DFT results

TcFeLi2O6 (R3) by r2SCAN+U → unit cell volume (hexagonal axes) 293.1 Å³, number of atoms in the cell 30, volume per atom 9.770 Å³
Co3Ru3Ni2Cu6 (Amm2) by SevenNet-0 (machine-learned potential) (remark: doubtful: it relaxed to a cell whose proportions differ from the given one's by over 8%) → volume of the unit cell 339.8 Å³, number of atoms in the cell 28
Cu2NiTeO5 (C2/m) by r2SCAN+U → unit-cell volume (36 atoms) 459.4 Å³
defect stannite zinc thiogallate by MACE-MPA-0+D3(BJ) (machine-learned potential) → cell volume (14 atoms) 289.6 Å³
CsGdSe2 (R-3m) by r2SCAN → unit-cell volume (hexagonal axes) 399.9 Å³, number of formula units Z 3
Al6Ag (C2/m) by MACE-MPA-0 (machine-learned potential) → cell volume V (Z = 2) 233.3 Å³
AlIrTa (P-62m) by PET-MAD-S 1.6 (machine-learned potential) → unit-cell volume 139.4 Å³, number of formula units Z 3
Al2GaScO6 (Pna21) by r2SCAN → unit cell volume (40 atoms) 401.6 Å³, volume per atom 10.04 Å³